Calculations on CsBa2Mn2F11 (I4/mmm) with r2SCAN+U yield an electron density-of-states effective mass of 8.1 m_0, a 300 K effective density of conduction-band states NC of 5.8e+20 per cm³, a CB1–CB2 separation within the CBM spin channel of 0.00 eV, an effective mass of holes of 18 m_0, a hole density-of-states effective mass of 9.4 m_0 and an effective valence band density of states (300 K) of 7.3e+20 per cm³.

With r²SCAN, we obtain for CsN₂O₆Rb (C2/c, No. 15) an electron density-of-states effective mass of 2.4 m_0, a 300 K effective density of conduction-band states NC of 9.3e+19 per cm³, a spacing of the two lowest CBs of 0.23 eV, an effective mass of holes of 14 m_0, a hole density-of-states effective mass of 11 m_0 and an effective valence band density of states (300 K) of 9.3e+20 per cm³.

With r²SCAN, we obtain for BrO₄TcY (C2/m, No. 12) an electron density-of-states effective mass of 3.2 m_0, a 300 K effective density of conduction-band states NC of 1.4e+20 per cm³, a CB1–CB2 separation within the CBM spin channel of 0.19 eV, an effective mass of holes of 34 m_0, a hole density-of-states effective mass of 13 m_0 and an effective valence band density of states (300 K) of 1.2e+21 per cm³.

Calculations on Br₄Cl₂Fr₂Se (I4/mmm, No. 139) with r2SCAN+rVV10 yield an electron density-of-states effective mass of 1.3 m_0, a 300 K effective density of conduction-band states NC of 3.8e+19 per cm³, a spacing of the two lowest CBs of 0.97 eV, an effective mass of holes of 1.4 m_0, a hole density-of-states effective mass of 3.1 m_0 and an effective valence band density of states (300 K) of 1.3e+20 per cm³.

Calculations on Br₄I₂Zr₃ (P3m1, No. 156) with r2SCAN+rVV10 yield an electron density-of-states effective mass of 2.2 m_0, a 300 K effective density of conduction-band states NC of 7.9e+19 per cm³, a spacing of the two lowest CBs of 0.06 eV, an effective mass of holes of 0.68 m_0, a hole density-of-states effective mass of 1.4 m_0 and an effective valence band density of states (300 K) of 4.2e+19 per cm³.

Calculations on CoGeO₄Zn (Cmcm, No. 63) with r2SCAN+U yield an electron density-of-states effective mass of 0.31 m_0, a 300 K effective density of conduction-band states NC of 4.3e+18 per cm³, a CB1–CB2 separation within the CBM spin channel of 1.40 eV, an effective mass of holes of 8.3 m_0, a hole density-of-states effective mass of 7.5 m_0 and an effective valence band density of states (300 K) of 5.1e+20 per cm³.

Calculations on CaMnOS (Pnma, No. 62) with r²SCAN yield an electron density-of-states effective mass of 1.8 m_0, a 300 K effective density of conduction-band states NC of 5.9e+19 per cm³, a CB1–CB2 separation within the CBM spin channel of 0.00 eV, an effective mass of holes of 3.5 m_0, a hole density-of-states effective mass of 7.4 m_0 and an effective valence band density of states (300 K) of 5.1e+20 per cm³.

Calculations on Cr₂Cs₂N₂O₁₅U (P-1, No. 2) with r²SCAN yield an electron density-of-states effective mass of 18 m_0, a 300 K effective density of conduction-band states NC of 1.9e+21 per cm³, a spacing of the two lowest CBs of 0.13 eV, a hole density-of-states effective mass of 19 m_0, an effective valence band density of states (300 K) of 2.2e+21 per cm³ and an energy separation between the two highest valence bands of 0.00 eV.

Calculations on barium stannate (BaSnO₃) (Pnma, No. 62) with r²SCAN yield an electron density-of-states effective mass of 0.44 m_0, a 300 K effective density of conduction-band states NC of 7.2e+18 per cm³, a spacing of the two lowest CBs of 0.75 eV, an effective mass of holes of 3.8 m_0, a hole density-of-states effective mass of 9.2 m_0 and an effective valence band density of states (300 K) of 7.1e+20 per cm³.

Calculations on Rb4U3O8(AsO4)2 (P21/m) with r²SCAN yield an electron density-of-states effective mass of 22 m_0, a 300 K effective density of conduction-band states NC of 2.7e+21 per cm³, a spacing of the two lowest CBs of 0.00 eV, an effective mass of holes of 11 m_0, a hole density-of-states effective mass of 12 m_0 and an effective valence band density of states (300 K) of 1.1e+21 per cm³.

With r2SCAN+rVV10, we obtain for benzene (C₆H₆) (Pbca, No. 61) an electron density-of-states effective mass of 5.2 m_0, a 300 K effective density of conduction-band states NC of 3e+20 per cm³, a spacing of the two lowest CBs of 0.00 eV, an effective mass of holes of 2.9 m_0, a hole density-of-states effective mass of 4.1 m_0 and an effective valence band density of states (300 K) of 2.1e+20 per cm³.

With r²SCAN, we obtain for O₈PuSc₂Tl (Cmmm, No. 65) an electron density-of-states effective mass of 9.6 m_0, a 300 K effective density of conduction-band states NC of 7.4e+20 per cm³, a CB1–CB2 separation within the CBM spin channel of 0.06 eV, an effective mass of holes of 1.3 m_0, a hole density-of-states effective mass of 1.4 m_0 and an effective valence band density of states (300 K) of 4e+19 per cm³.

With r2SCAN+rVV10, we obtain for As₂Ca₆NP (P2₁/c, No. 14) an electron density-of-states effective mass of 0.37 m_0, a 300 K effective density of conduction-band states NC of 5.6e+18 per cm³, a spacing of the two lowest CBs of 0.03 eV, an effective mass of holes of 1.4 m_0, a hole density-of-states effective mass of 1.5 m_0 and an effective valence band density of states (300 K) of 4.4e+19 per cm³.

Calculations on Fe₂O₁₂PbSe₄ (P1, No. 1) with r2SCAN+U yield an electron density-of-states effective mass of 16 m_0, a 300 K effective density of conduction-band states NC of 1.6e+21 per cm³, a CB1–CB2 separation within the CBM spin channel of 0.03 eV, an effective mass of holes of 3.0 m_0, a hole density-of-states effective mass of 3.1 m_0 and an effective valence band density of states (300 K) of 1.3e+20 per cm³.

With r²SCAN, we obtain for boron phosphide (BP) (R-3m, No. 166) an electron density-of-states effective mass of 1.7 m_0, a 300 K effective density of conduction-band states NC of 5.8e+19 per cm³, a spacing of the two lowest CBs of 0.29 eV, an effective mass of holes of 0.28 m_0, a hole density-of-states effective mass of 0.42 m_0 and an effective valence band density of states (300 K) of 6.9e+18 per cm³.

With r2SCAN+rVV10, we obtain for Rb3La3NpSe8 (R-3m) an electron density-of-states effective mass of 7.1 m_0, a 300 K effective density of conduction-band states NC of 4.8e+20 per cm³, a CB1–CB2 separation within the CBM spin channel of 0.00 eV, an effective mass of holes of 4.7 m_0, a hole density-of-states effective mass of 3.8 m_0 and an effective valence band density of states (300 K) of 1.8e+20 per cm³.

With r2SCAN+U, we obtain for B₄CaO₁₂Ti₃ (C2, No. 5) an electron density-of-states effective mass of 24 m_0, a 300 K effective density of conduction-band states NC of 3e+21 per cm³, a CB1–CB2 separation within the CBM spin channel of 0.00 eV, a hole density-of-states effective mass of 24 m_0, an effective valence band density of states (300 K) of 3e+21 per cm³ and a valence-band separation Ev1 − Ev2 within the VBM spin channel of 0.02 eV.

Calculations on BiDyNi (F-43m, No. 216) with r²SCAN yield an electron density-of-states effective mass of 2.7 m_0, a 300 K effective density of conduction-band states NC of 1.1e+20 per cm³, a spacing of the two lowest CBs of 1.97 eV, an effective mass of holes of 0.28 m_0, a hole density-of-states effective mass of 0.84 m_0 and an effective valence band density of states (300 K) of 1.9e+19 per cm³.

With r2SCAN+rVV10, we obtain for AsCs₂LiS₄ (Fddd, No. 70) an electron density-of-states effective mass of 1.1 m_0, a 300 K effective density of conduction-band states NC of 2.8e+19 per cm³, a spacing of the two lowest CBs of 0.09 eV, an effective mass of holes of 2.5 m_0, a hole density-of-states effective mass of 4.0 m_0 and an effective valence band density of states (300 K) of 2e+20 per cm³.

Calculations on AcCe₂S₈U (Pmmm, No. 47) with r²SCAN yield an electron density-of-states effective mass of 10 m_0, a 300 K effective density of conduction-band states NC of 8e+20 per cm³, a CB1–CB2 separation within the CBM spin channel of 0.00 eV, an effective mass of holes of 1.7 m_0, a hole density-of-states effective mass of 1.4 m_0 and an effective valence band density of states (300 K) of 4.2e+19 per cm³.

With r²SCAN, we obtain for Ga₂N₄Sr₃ (C2/c, No. 15) an electron density-of-states effective mass of 0.25 m_0, a 300 K effective density of conduction-band states NC of 3.2e+18 per cm³, a spacing of the two lowest CBs of 0.36 eV, an effective mass of holes of 0.95 m_0, a hole density-of-states effective mass of 1.4 m_0 and an effective valence band density of states (300 K) of 4.1e+19 per cm³.

Calculations on Li₂NiO₂ (P-3m1, No. 164) with r2SCAN+U yield an electron density-of-states effective mass of 18 m_0, a 300 K effective density of conduction-band states NC of 1.9e+21 per cm³, a CB1–CB2 separation within the CBM spin channel of 0.07 eV, an effective mass of holes of 2.7 m_0, a hole density-of-states effective mass of 5.5 m_0 and an effective valence band density of states (300 K) of 3.2e+20 per cm³.

Calculations on Cs₂F₁₂NaSc₃ (R-3m, No. 166) with r²SCAN yield an electron density-of-states effective mass of 11 m_0, a 300 K effective density of conduction-band states NC of 9.4e+20 per cm³, a spacing of the two lowest CBs of 0.00 eV, an effective mass of holes of 9.2 m_0, a hole density-of-states effective mass of 16 m_0 and an effective valence band density of states (300 K) of 1.7e+21 per cm³.

Calculations on Rb3BeCl5 (I4/mcm) with r2SCAN+rVV10 yield an electron density-of-states effective mass of 0.41 m_0, a 300 K effective density of conduction-band states NC of 6.5e+18 per cm³, a spacing of the two lowest CBs of 1.43 eV, an effective mass of holes of 3.5 m_0, a hole density-of-states effective mass of 4.1 m_0 and an effective valence band density of states (300 K) of 2.1e+20 per cm³.